Simulation summary

formula & symmetry & system & functional & remark & result & expt. \\
\hline
LaOCl & P4/nmm & at 4.5 GPa & PBEsol+D3 & doubtful & harmonic average of the effective mass of holes over crystal directions 1.380 m₀ & - \\
monoclinic ordered InP0.875As0.125 & Cm, no. 8 & - & r²SCAN & - & harmonic average of the effective mass of holes over crystal directions 0.150 m₀ & - \\
monoclinic BeHg3Zn2Te6 & Cm, no. 8 & - & GLLB-SC & - & harmonic average of the effective mass of holes over crystal directions 0.107 m₀ & - \\
cubic InB3N4 & P-43m, no. 215 & - & GFN1-xTB (tight binding) & - & harmonic average of the effective mass of holes over crystal directions 1.076 m₀; arithmetic mean of the Voigt and Reuss shear moduli 123.6 GPa; VRH Young's modulus 318.3 GPa; second-order elastic constant C11 382.3 GPa; second-order elastic constant C12 182.7 GPa & - \\
monoclinic Al6P2As3Sb & Cm, no. 8 & ε = +1.6% along [001], all other strain components zero & GGA-PBE & - & harmonic average of the effective mass of holes over crystal directions 0.280 m₀; elastic strain energy 2.623 meV atom⁻¹; uniaxial stress (tension positive) 2.205 GPa & - \\
Sn2Ge2SSe2Te & Pm & 2 + 2 superlattice & rev-vdW-DF2 & - & harmonic average of the effective mass of holes over crystal directions 0.333 m₀ & - \\
tetragonal ordered Ge0.5Si0.5O2 & I-4, no. 82 & - & r²SCAN & doubtful & harmonic average of the effective mass of holes over crystal directions 5.635 m₀ & - \\
monoclinic LiPSe2 & Cc, no. 9 & - & DFT-LDA & - & harmonic average of the effective mass of holes over crystal directions 0.582 m₀ & - \\
LiLu4GaS8 & F-43m & - & LAK & - & harmonic average of the effective mass of holes over crystal directions 0.607 m₀ & - \\
trigonal MgZnAsI & P3m1, no. 156 & - & GGA-PBEsol & - & harmonic average of the effective mass of holes over crystal directions 0.369 m₀; arithmetic mean of the Voigt and Reuss shear moduli 8.85 GPa; VRH Young's modulus 24.05 GPa; second-order elastic constant C11 56.57 GPa; second-order elastic constant C12 37.44 GPa & - \\
C & Fd-3m & +2% biaxial strain in the (001) plane, other dimensions held & GGA-PBE & - & harmonic average of the effective mass of holes over crystal directions 0.337 m₀; elastic strain energy 16.06 meV atom⁻¹; ⟨σ∥⟩ (tension positive) 21.59 GPa & C (diamond, Fd-3m): hole mass 1.1 m_e (single crystal, 1e+16 carriers per cm³, 300 K, type IIb, p-type, optical) \\
rhombohedral NaN3 & - & under an applied pressure of 10 GPa & r²SCAN & - & harmonic average of the effective mass of holes over crystal directions 1.669 m₀ & - \\
cubic perovskite CsHgF3 & Pm-3m, no. 221 & under an applied pressure of 2.5 GPa & GGA-PBE & - & harmonic average of the effective mass of holes over crystal directions 0.816 m₀ & - \\
tetragonal ordered Ga0.5Al0.5P & P-4m2, no. 115 & - & DFT-LDA & - & harmonic average of the effective mass of holes over crystal directions 0.282 m₀ & - \\
orthorhombic CsRb5Au2Ge8 & Pmm2, no. 25 & (001)-plane biaxial strain: -2.4%, cell clamped out of plane & GGA-PBEsol & - & harmonic average of the effective mass of holes over crystal directions 0.452 m₀; elastic strain energy 5.591 meV atom⁻¹; ⟨σ∥⟩ (tension positive) -1.115 GPa & - \\
rhombohedral B2PSb & R3m, no. 160 & ε_[0001] = +1.5%, uniaxial & PBE+D3 & doubtful: the gap is so narrow that the bands may be inverted & harmonic average of the effective mass of holes over crystal directions 0.260 m₀ & - \\